First-principles data

r2SCAN+D4 run on tellurobismuthite (dibismuth tritelluride) finished: magnetic moment = 0.00 μB per formula unit
DFT-PBE run on B2Co3Pa [P6/mmm] finished: net moment = 0.42 μB per formula unit
RPBE run on spinel manganese thiochromite [Fd-3m] finished: net moment = 6.00 μB/formula unit
DFT-r2SCAN run on PtAg [P63/mmc] finished: total magnetic moment = 0.00 μB/formula unit
DFT-PBEsol run on La3Ni4O2P4 [I4/mmm] finished: total magnetic moment = 0.00 μB/formula unit
rev-vdW-DF2 run on AlSe [R3m] finished: magnetic moment per formula unit = 0.00 μB
DFT-r2SCAN run on AgNa3O2 [Ibam] finished: total spin moment = 0.00 μB/formula unit
r2SCAN+rVV10 run on FeNi4Pt4 [I4/mmm] finished: total magnetic moment per formula unit = 8.02 μB
DFT-r2SCAN run on Al31BiN32 [P-43m] finished: total magnetic moment = 0.00 μB per formula unit
r2SCAN+rVV10 run on BeBiHSr [P3m1] finished: total magnetic moment = 0.00 μB per formula unit
r2SCAN+rVV10 run on KNaSe3V [C2/c] finished: magnetic moment per formula unit = 1.00 μB
r2SCAN+rVV10 run on Na2Sb2Sn [I-42d] finished: total spin moment = 0.00 μB/formula unit
r2SCAN+rVV10 run on Mg3NiSb [P2] (remark: the magnetic order is undecided) finished: magnetic moment = 0.21 μB per formula unit
DFT-r2SCAN run on FeNi2 [P-62m] (remark: another spin order may be lower) finished: magnetic moment per formula unit = 4.12 μB
DFT-PBE run on VSe2 (vanadium(IV) selenide) [Pnnm] (remark: other calculations of this phase find no net moment) finished: total spin moment per formula unit = 1.07 μB
r2SCAN+rVV10 run on CsCrBr3 (caesium chromium tribromide) [C2/m] finished: total magnetic moment per formula unit = 0.00 μB
DFT-PBE run on WZr [Pm-3m] finished: total spin moment per formula unit = 0.00 μB
DFT-r2SCAN run on AsPd30Zn4 [C2/m] (remark: the magnetic order is undecided) finished: magnetic moment = 4.46 μB/formula unit
DFT-r2SCAN run on Al2CuRh3 [P4/mmm] finished: total magnetic moment = 0.00 μB/formula unit
r2SCAN+rVV10 run on S2TlY [R-3m] finished: magnetic moment = 0.00 μB per formula unit
rev-vdW-DF2 run on Se2S [C2] finished: net magnetic moment = 0.00 μB per formula unit
DFT-PBE run on Ge10V9Zr3 [Cm] (remark: another spin order may be lower) finished: net magnetic moment = 0.55 μB/formula unit
HSEsol run on BaGa2SiTe6 [P1] finished: net moment = 0.00 μB per formula unit
r2SCAN+rVV10 run on B2CaIr2 [Fddd] finished: net magnetic moment = 0.00 μB per formula unit